Simulation summary

Formula; System; Functional; Average κL at room temperature (HSE06, BTE) [W/(m·K)]; HSE06-BTE phonon thermal conductivity at room temperature, minimised over all directions [W/(m·K)]; HSE06 Boltzmann-transport lattice thermal conductivity anisotropy (highest/lowest direction) at room temperature; Mean ratio of phonon linewidth to phonon frequency at room temperature from the Boltzmann equation with HSE06 force constants [%]; Ratio of coherences' conductivity κC to total lattice thermal conductivity at room temperature (Boltzmann equation, HSE06) [%]; measured
B3 aluminium phosphide; temperature: 300; Boltzmann equation in the hybrid HSE06+D3; 111.49; 111.49; 1.00; 0.40; 0.00; thermal conductivity 0.9 W/(cm K), or 90 W/(m K) (zincblende)